r2SCAN+U+rVV10 gives RbTlVI6 (space group P312, no. 149) an abs(CQ) for I of 565 MHz and a highest-frequency I NQR line of 151 MHz.
r2SCAN predicts that Ca3AuAl3Sn2 (space group P-62m) has an abs(CQ) for Al of 3.88 MHz, a highest-frequency Al NQR line of 1.15 MHz, a zz component of the Sn electric-field-gradient tensor in its principal axis system of -23.6 ×10²¹ V/m² and an EFG asymmetry parameter η at the Sn site of 0.00.
r2SCAN+rVV10 predicts that Na2NbI6 (space group R-3, no. 148) has an abs(CQ) for Nb of 92.9 MHz, a highest-frequency Nb NQR line of 15.5 MHz, a zz component of the I electric-field-gradient tensor in its principal axis system of 27.4 ×10²¹ V/m², an EFG asymmetry parameter η at the I site of 0.44, an abs(CQ) for I of 455 MHz and a highest-frequency I NQR line of 132 MHz.
r2SCAN predicts that La2MgAg4Ga3 (space group P-4m2) has an abs(CQ) for Mg of 0.466 MHz and a highest-frequency Mg NQR line of 0.140 MHz.